DFT results

- Zr6FeLaCsCl18 (P-31c, no. 163): r2SCAN+rVV10 average Bader volume of Cs 41.7 Å3, average Bader volume of La 21.3 Å3, average Bader volume of Fe 20.7 Å3, average Bader volume of Zr 13.2 Å3, average Bader volume of Cl 30.7 Å3
- La3Au2Zn (Cmmm): r²SCAN average Bader volume of La 23.6 Å3, average Bader volume of Au 31.7 Å3, average Bader volume of Zn 26.3 Å3
- MgAuZn2 (Cmcm): r²SCAN average Bader volume of Mg 6.7 Å3, average Bader volume of Au 28.2 Å3, average Bader volume of Zn 17.3 Å3
- In3Co2La9 (P-3m1, no. 164): r²SCAN average Bader volume of La 28.2 Å3, average Bader volume of Co 19.8 Å3, average Bader volume of In 47.9 Å3
- NiCs5As2 (Cmcm, no. 63): r2SCAN+rVV10 average Bader volume of Cs 41.2 Å3, average Bader volume of Ni 25.0 Å3, average Bader volume of As 46.0 Å3
- Na3Np2VN6 (C2/m): r²SCAN average Bader volume of Na 8.5 Å3, average Bader volume of Np 15.2 Å3, average Bader volume of V 8.7 Å3, average Bader volume of N 15.5 Å3
- MoFr2OCl5 (I4mm, no. 107): r2SCAN+U+rVV10 average Bader volume of Fr 40.4 Å3, average Bader volume of Mo 11.2 Å3, average Bader volume of O 19.1 Å3, average Bader volume of Cl 30.8 Å3
- AlScCa2S5 (Cmc2_1, no. 36): r²SCAN average Bader volume of Ca 13.7 Å3, average Bader volume of Sc 10.1 Å3, average Bader volume of Al 5.0 Å3, average Bader volume of S 29.5 Å3